Simulation summary

r2SCAN+rVV10 gives F-43m GaSb(100) on I-42d CuInTe2(001), fit 2 a d_min across the interface of 2.52 Å.
r2SCAN+rVV10 predicts that a cubic Nb3Sn(100)/hexagonal BeO(10-10) junction has a minimum atom–atom distance between film and substrate of 2.08 Å and an interface dipole potential step ΔV of 0.493 eV.